compound  symmetry  system  theory  remark  result
PtTi<sub>3</sub>  Pm-3n  substitutional Y impurity at the Pt site (Y<sub>Pt</sub>), on 1 of 8 sublattice sites  SOGGA  -  energy of substitution 4.65 eV
AuAsO<sub>4</sub>  C2/c  -  HSEsol  -  calculated minimum direct band gap 3.94 eV; density 6.04 g/cc; formation energy ΔE<sub>cp</sub> relative to the most competing phases -49 meV per atom
ordered Sn<sub>0.5</sub>Ge<sub>2.5</sub>N<sub>4</sub>  Pm  -  r2SCAN+D3(BJ)-ATM  -  direction-averaged optical dielectric constant 5.001; directionally averaged long-wavelength refractive index 2.236
P4/mmm TiAl(110) on Pm-3m ScPt3(100), fit 2  -  -  r2SCAN+rVV10  -  work of interfacial separation 5.66 J/m^2; shortest interatomic distance across the interface 2.63 Å; contact potential difference Φ(TiAl) − Φ(ScPt<sub>3</sub>) -1.06 eV
cubic beryllium sulfide (111)A/cubic boron arsenide (111)B interface, fit 4  -  -  HSE06 hybrid DFT  not checked against measurements  E<sub>v</sub>(BeS) - E<sub>v</sub>(BAs) -1.99 eV
Pb<sub>3</sub>B<sub>2</sub>O<sub>6</sub>  C2/m  -  HSE06 hybrid DFT  -  calculated energy band gap of an isolated layer 4.15 eV
AlCuTe<sub>2</sub>  Pm  -  r2SCAN+rVV10  -  calculated direct-gap volume deformation potential a<sub>V</sub> 1.26 eV; bulk modulus 20.3 GPa
antifluorite dirhodium phosphide (111) on top of orthorhombic SrGa<sub>2</sub>Te<sub>4</sub>(010)  -  -  r2SCAN+rVV10  this method failed a lab check: work of separation  work of interfacial separation 0.811 J/m^2
Si<sub>0.8</sub>Ti<sub>0.2</sub>O<sub>1.71</sub>N<sub>0.19</sub>/gallium nitride gate stack  -  -  r2SCAN meta-GGA  a learned potential made the glass  dielectric layer mass density 2.420 g/cc; optical dielectric constant of the insulator 2.640
Pm-3m HfIr3(111) on Pna21 BeSiN2(100)  -  -  r2SCAN+rVV10  this method failed a lab check: work of separation  work of interfacial separation 3.57 J/m^2
AlCuSiSe<sub>4</sub>  I-4  calculated at 300 K  r2SCAN meta-GGA  -  lattice thermal conductivity (κ<sub>l</sub>) along [100] 5.5 W/m·K; b-direction phonon thermal conductivity k<sub>ph</sub> 5.5 W/m·K; lattice thermal conductivity along [001] 7.2 W/m·K
AuV<sub>5</sub>  Cmmm  -  DFT (PBEsol)  -  lowest zone-center optical phonon frequency (negative if imaginary) 115.8 cm-1
Sc2MgMnC  P4/mmm  -  r2SCAN + SOC  -  anisotropy constant K -0.19 MJ/m³; magnetic anisotropy ΔE -0.098 meV per magnetic atom
Gd<sub>2</sub>Ge<sub>2</sub>O<sub>7</sub>  P4<sub>1</sub>2<sub>1</sub>2  -  r2SCAN meta-GGA  -  ΔH<sub>f</sub> -2.78 eV per atom
InMgSc<sub>2</sub>  Cmcm  -  r2SCAN meta-GGA  -  shortest Sc–In distance 3.05 Å; shortest Sc–Mg distance 3.08 Å
V<sub>4</sub>Ba<sub>3</sub>O<sub>13</sub>  C2/c  -  r2SCAN meta-GGA  -  C<sub>44</sub> 14.1 GPa; C<sub>55</sub> 16.1 GPa; C<sub>66</sub> 20.4 GPa; C<sub>15</sub> 1.1 GPa; C<sub>25</sub> -3.4 GPa; C<sub>35</sub> -13.7 GPa
NaMn(SeO4)2  C2/m  -  r2SCAN shifted to the HSE06 gap  -  direct absorption edge (α = 1 μm⁻¹) 2.96 eV; calculated E<sub>onset</sub> − E<sub>g</sub> 0.03 eV; direct absorption edge (α = 10 μm⁻¹) 4.61 eV; optical absorption coefficient for vertical transitions at a wavelength of 589 nm 0.00 per μm; ideal solar cell efficiency for a 0.5 μm thick absorber with direct absorption only 1.3 %
ZrAg4  Pnma  -  r2SCAN meta-GGA  -  volume per atom 18.0 A^3/atom
TaS<sub>5</sub>  P2<sub>1</sub>/m  -  HSE06 + SOC  -  Seebeck coefficient S of the undoped material at 300 K -7 uV/K; Seebeck coefficient S of the undoped material at 600 K -12 uV/K; Seebeck coefficient S of the undoped material at 900 K -15 uV/K
rhombohedral LaCuO<sub>2</sub>(01-12) on top of orthorhombic copper cadmium germanium sulfide (010)  -  -  r2SCAN+rVV10  -  work of interfacial separation 0.71 J/m^2; shortest interatomic distance across the interface 2.03 Å; interface dipole (ID) -1.44 eV
HfMoS3Te  P3m1  at 2 GPa  r2SCAN+D3(BJ)  -  lowest zone-center optical phonon frequency (negative if imaginary) 28.12 cm-1
Pt<sub>5</sub>PdFe<sub>3</sub>Mn  Pmm2  -  DFT (PBEsol)  not the ground state  density 15.57 g/cc; average nearest-neighbor distance 2.659 Å; lattice constant a 2.728 Å; cell length b 3.709 Å; unit-cell parameter c 13.75 Å; average distance from the Pt site to its 12 nearest neighbors 2.701 Å
Mo<sub>4</sub>MnZnO<sub>8</sub>  F-43m  -  r2SCAN+U  -  ΔH<sub>f</sub> -1.93 eV per atom
TcMnO<sub>4</sub>Cl  C2/m  -  HSE06 hybrid DFT  -  largest unsigned sphere-projected magnetic moment among manganese sites 4.22 μ_B